[r²SCAN+rVV10 shifted to the HSE06 gap] GaSnON [Pca21]: computed energy difference ΔE (absorption onset minus band gap) = 0.57 eV, direct absorption edge (α = 10 μm⁻¹) = 3.57 eV, direct absorption coefficient at 589 nm = 0.00 per μm, ideal PCE at 0.5 μm absorber thickness (direct transitions only) = 2.8 %
[r²SCAN+rVV10] bilayer CaTeO3: work of adhesion = 0.346 J/m^2, shear-mode force constant per unit area = 47.5 GPa/nm, van der Waals gap (nucleus to nucleus) = 2.093 Å
[r²SCAN + SOC] PbTaF7 [P2_1/m], holes: Seebeck coefficient at room temperature and a carrier concentration of 1e+18 cm⁻³ = 663 uV/K, Seebeck coefficient at room temperature and a carrier concentration of 1e+19 cm⁻³ = 464 uV/K, Seebeck coefficient at room temperature and a carrier concentration of 1e+20 cm⁻³ = 268 uV/K, Seebeck coefficient at room temperature and a carrier concentration of 1e+21 cm⁻³ = 89 uV/K
[SOGGA] K4CuAgSb2 [C2/m]: longitudinal sound velocity vl (polycrystalline) = 2.970 km/s, polycrystalline transverse sound velocity = 1.609 km/s, ΘD (elastic) = 168.4 K